Simulation summary

monoclinic OsCuCl6 in C2/m was studied in r2SCAN+rVV10, where its phonon entropy S_ph(50 K) equals 38.4 J/(mol K), its phonon entropy S_ph(100 K) equals 97.6 J/(mol K), its phonon entropy S_ph(200 K) equals 197.6 J/(mol K), its phonon entropy S_ph(298 K) equals 268.0 J/(mol K), its phonon entropy S_ph(600 K) equals 401.6 J/(mol K) and its phonon entropy S_ph(1000 K) equals 502.4 J/(mol K).
orthorhombic SnSbF5 in Pbcm was studied in r2SCAN+rVV10, where its phonon entropy S_ph(50 K) equals 30.1 J/(mol K), its phonon entropy S_ph(100 K) equals 79.8 J/(mol K), its phonon entropy S_ph(200 K) equals 161.7 J/(mol K), its phonon entropy S_ph(298 K) equals 221.2 J/(mol K), its phonon entropy S_ph(600 K) equals 336.0 J/(mol K) and its phonon entropy S_ph(1000 K) equals 423.5 J/(mol K).
Within DFT (r2SCAN), Mn2AlCr3Se8 in R-3m is found to have a phonon entropy S_ph(50 K) of 39 J/(mol K), a phonon entropy S_ph(100 K) of 140 J/(mol K), a phonon entropy S_ph(200 K) of 321 J/(mol K), a phonon entropy S_ph(298 K) of 447 J/(mol K), a phonon entropy S_ph(600 K) of 682 J/(mol K) and a phonon entropy S_ph(1000 K) of 858 J/(mol K).
trigonal Nb6Mg3O11 in P-3m1 was studied in DFT (r2SCAN), where its phonon entropy S_ph(50 K) equals 10 J/(mol K), its phonon entropy S_ph(100 K) equals 52 J/(mol K), its phonon entropy S_ph(200 K) equals 190 J/(mol K), its phonon entropy S_ph(298 K) equals 324 J/(mol K), its phonon entropy S_ph(600 K) equals 624 J/(mol K) and its phonon entropy S_ph(1000 K) equals 868 J/(mol K).